Crystal & Symmetry & Case & Functional & Remark & Surface electron affinity [eV] \\
\hline
(311)-oriented cubic Mo$_{2}$CaO$_{4}$ surface & Fd$\bar{3}$m, #227 & terminated by O (out of 3 O), with Mo beneath, from the bulk band edges & r²SCAN+U & - & 1.58 \\
Na2AgAs & Cmcm & (001) surface, ending in half a plane of Na2As over Ag, from the bulk band edges & r²SCAN & - & 2.46 \\
(100)-oriented triclinic C$_{11}$H$_{18}$CdO$_{10}$ surface & P$\bar{1}$, #2 & O-terminated, with H (out of CH$_{2}$O), O, CH (out of CH$_{2}$O), HO (out of CH$_{2}$O), CHO (out of CH$_{2}$O) and H beneath, from the bulk band edges & HSE & - & 1.50 \\
(11$\bar{2}$)-oriented monoclinic CuBiO$_{2}$ surface & P2$_{1}$/m, #11 & BiO-terminated, with CuO beneath, from the bulk band edges & HSE & - & 3.29 \\
(100)-oriented cubic In$_{2}$CaO$_{4}$ surface & Fd$\bar{3}$m, #227 & terminated by a half-occupied layer of Ca, with 2 O beneath, from the bulk band edges & HSE & - & 2.97 \\
stannite Cu2MnSnSe4 & I-42m & (110) surface, ending in 0.5 Se (out of Cu2Se2) over MnSnSe2, from the bulk band edges & HSE & - & 4.84 \\
(100)-oriented orthorhombic Ga$_{2}$In$_{3}$AsSb$_{4}$ surface & Imm2, #44 & thickness t = 8.9 Å & r²SCAN & - & 3.99 \\
(11$\bar{2}$0)-oriented trigonal HfLaSbO$_{6}$ surface & P312, #149 & thickness t = 10.8 Å & GGA-PBEsol & - & 4.14 \\
(130)-oriented post-perovskite PtCaO$_{3}$ surface & - & CaO-terminated, with 2 O beneath, from the bulk band edges & r²SCAN & - & 2.67 \\
(100)-oriented tetragonal Mo$_{2}$Gd$_{2}$O$_{7}$ surface & I4$_{1}$/a, #88 & terminated by a half-occupied layer of O, with a half-occupied layer of GdMo, a half-occupied layer of O and GdMoO$_{3}$ beneath, from the bulk band edges & HSE & - & 3.06 \\
(010)-oriented monoclinic Zn$_{3}$MgS$_{4}$ surface & Pm, #6 & MgZnS$_{2}$-terminated, with Zn$_{2}$S$_{2}$ beneath, from the bulk band edges & HSE & - & 3.01 \\
(101)-oriented tetragonal AlAgTe$_{2}$ surface & I$\bar{4}$2d, #122 & Te-terminated, with Al beneath, from the bulk band edges & HSE & - & 3.58 \\
Mg2CdZn2Se5 & Imm2 & (152) surface, ending in Mg2CdZn2Se5 over Mg2CdZn2Se5, from the bulk band edges & r²SCAN+rVV10 & - & 4.04 \\
(010)-oriented monoclinic FeSnP$_{2}$O$_{8}$ surface & P2$_{1}$/m, #11 & terminated by 2 O, with FeSnP$_{2}$O$_{4}$ beneath, from the bulk band edges & r²SCAN+U & - & 4.91 \\
TmFeO3 & Pnma & (001) surface, ending in O over 2 O and Tm, from the bulk band edges & HSE & 4f levels left out & 2.46 \\
(101)-oriented layered perovskite MnK$_{2}$F$_{4}$ surface & - & terminated by a half-occupied layer of F, with K beneath, from the bulk band edges & HSE & - & 0.33 \\
(010)-oriented monoclinic Ta$_{2}$Mg$_{3}$O$_{8}$ surface & C2/c, #15 & terminated by 2 Mg, with 2 O beneath, from the bulk band edges & HSE & - & 1.71 \\
(001)-oriented monoclinic Ba$_{4}$MgC$_{4}$N$_{8}$F$_{2}$ surface & P2$_{1}$/c, #14 & terminated by N (out of BaN$_{2}$), with C, BaN and MgF$_{2}$ beneath, from the bulk band edges & r²SCAN & - & 0.84 \\
(10$\bar{1}$0)-oriented trigonal In$_{2}$S surface & P31m, #157 & thickness t = 5.7 Å & LDA & - & 3.80 \\
BaClNO$_{3}$ & Pnma & (100) facet, O-terminated, with a half layer of N, 2 O, Cl and Ba beneath, from the bulk band edges & HSE & - & 4.21 \\
(010)-oriented monoclinic CrInBi$_{2}$O$_{6}$ surface & P2$_{1}$/c, #14 & O-terminated, with O and BiO beneath, from the bulk band edges & r²SCAN+U & - & 3.53 \\
(10$\bar{1}$1)-oriented rhombohedral Sc$_{2}$C$_{3}$N$_{6}$ surface & R$\bar{3}$c, #167 & CN$_{2}$-terminated, with N beneath, from the bulk band edges & r²SCAN & - & 3.67 \\
ScSe2 & P-1 & sheet, 2 layers & vdW-DF3-opt2 & - & 4.82 \\
rock-salt CaS & Fm-3m & (100) surface, ending in CaS over CaS, from the bulk band edges & r²SCAN & - & 2.25 \\